## MgMn$_{4}$Ta$_{4}$Nb$_{4}$O$_{24}$ [P1, no. 1]
HSE06 results
volume of the conventional unit cell (Z = 1): 439.2 Å³

## K$_{3}$LiTe [P-6m2, no. 187]
r2SCAN results
volume of the conventional unit cell: 251.9 Å³
number of formula units Z: 1

## Ge$_{3}$C [P3m1, no. 156]
PBEsol results
volume of the conventional unit cell (8 atoms): 135.8 Å³
volume per atom: 16.97 Å³

## Sc$_{4}$RhCu$_{2}$Pb [R-3m, no. 166]
PBEsol results
volume of the conventional unit cell (hexagonal axes): 436.8 Å³
number of atoms in the cell: 24
volume per atom: 18.20 Å³

## CaCd$_{2}$C$_{3}$N$_{6}$ [C2/m, no. 12]
LDA results
volume of the conventional unit cell: 307.6 Å³
number of atoms in the cell: 24

## Ca$_{2}$MgZn$_{3}$Sn$_{4}$ [P-4m2, no. 115]
r2SCAN results
volume of the conventional unit cell: 240.9 Å³
number of formula units Z: 1

## Ba$_{2}$N [R-3m, no. 166]
LDA results
volume of the conventional unit cell (hexagonal axes): 278.4 Å³
number of formula units Z: 3

## beta-InSe
PET-OMat-S+D3(BJ) (machine-learned potential) results
volume of the conventional unit cell: 236.3 Å³
number of formula units Z: 4
volume per atom: 29.53 Å³

## C$_{12}$H$_{12}$N$_{4}$O$_{8}$P$_{2}$Zn$_{2}$ [P2$_{1}$/c, no. 14]
r²SCAN+rVV10 results
volume of the conventional unit cell (80 atoms): 771.2 Å³
volume per atom: 9.640 Å³

## BaW$_{7}$O$_{9}$ [P4/mmm, no. 123]
PBEsol results
volume of the conventional unit cell: 202.1 Å³
number of formula units Z: 1
volume per atom: 11.89 Å³

## Ti$_{2}$MoIn [F-43m, no. 216]
r2SCAN results
volume of the conventional unit cell (16 atoms): 282.6 Å³
volume per atom: 17.66 Å³

## NaRb$_{2}$TlF$_{6}$ [R-3, no. 148]
TM results
volume of the conventional unit cell (hexagonal axes): 504.2 Å³
number of atoms in the cell: 30

## hexagonal graphite (C)
optB88-vdW results
volume of the conventional unit cell: 34.91 Å³
number of atoms in the cell: 4

## BaMnFe$_{3}$O$_{7}$ [P2$_{1}$, no. 4]
r²SCAN+U results
volume of the conventional unit cell: 319.7 Å³
number of atoms in the cell: 24

## Cu3Ag3Sn2 [R3m]
LDA results
volume of the conventional unit cell (hexagonal axes, Z = 3): 375.3 Å³

## In$_{4}$AlP$_{3}$As$_{2}$ [Cm, no. 8]
MACE-MPA-0 (machine-learned potential) results
volume of the conventional unit cell: 528.3 Å³
number of formula units Z: 2